Calculated properties

crystal & space group & system & theory & remark & calculated band gap [eV] \\
\hline
cubic Rb2NaMoF6 & Fm-3m, #225 & - & HSE & - & 4.48 \\
cubic Nd2Zr2O7 & Fd-3m, #227 & - & revPBE+D3 & 4f levels left out & 3.63 \\
Th3PN3 & R-3 & - & r²SCAN & - & 0.68 \\
rhombohedral Pt3S4O2 & R3, #146 & - & rVV10 & - & 0.74 \\
orthorhombic KLiTiO3 & Cmcm, #63 & - & HSE & - & 5.17 \\
monoclinic La4Y2O9 & P21/c, #14 & - & HSE & - & 5.90 \\
triclinic NaAg2ICl6 & P1, #1 & - & r2SCAN+rVV10 & - & 1.08 \\
monoclinic K3GdI6 & C2, #5 & - & HSE & - & 4.25 \\
tetragonal Mg5PdAl & P4/mmm, #123 & - & r²SCAN & - & 0.00 \\
tetragonal Hf2MoIn & P4/mmm, #123 & at 2 gigapascals & r2SCAN-L & - & 0.00 \\
glaserite-type K3YV2O8 & - & - & GW (G₀W₀@r2SCAN) & - & 6.03 \\
rhombohedral LaY3(BO3)4 & R32, #155 & - & HSE & - & 6.45 \\
LiAcCd2O4 & Cmcm & - & HSE & - & 2.74 \\
triclinic C12H22CdN4O14 & P-1, #2 & - & HSE & - & 4.36 \\
Co4ZnSi3 & R3 & - & GGA-PBEsol & - & 0.00 \\
pyrochlore Y2Zr2O7 & - & +3.6% uniaxial strain parallel to [001] & MVS & - & 3.55 \\